First-principles data

Calculations on Ca2YScS4 [P2/m] with DFT-r2SCAN yield a formation energy of -2.29 eV/atom. Calculations on orthorhombic Ge<sub>3</sub>Pd<sub>2</sub>Sr<sub>3</sub> [Cmcm, no. 63] with DFT-r2SCAN yield a formation energy of -0.68 eV/atom. Calculations on orthorhombic Au<sub>2</sub>Bi<sub>2</sub>CdCs<sub>2</sub> [Ibam, no. 72] with DFT-r2SCAN yield a formation energy of -0.38 eV/atom. Calculations on cristobalite-like boron phosphate with r2SCAN0 yield a formation energy of -2.56 eV/atom. Calculations on hexagonal AlC<sub>2</sub>Mn<sub>2</sub>Ti [P6<sub>3</sub>/mmc, no. 194] with DFT-r2SCAN yield a formation energy of -0.46 eV/atom. Calculations on orthorhombic As<sub>4</sub>MoNb<sub>2</sub>Ta [Pmm2, no. 25] with PET-OMAD-S (machine-learned potential) yield a formation energy of -0.59 eV/atom. Calculations on ZrTiC [Imma] with DFT-r2SCAN yield a formation energy of -0.71 eV/atom. Calculations on monoclinic B<sub>3</sub>InN<sub>3</sub>Sb [Cm, no. 8] with DFT-r2SCAN yield a formation energy of -0.80 eV/atom.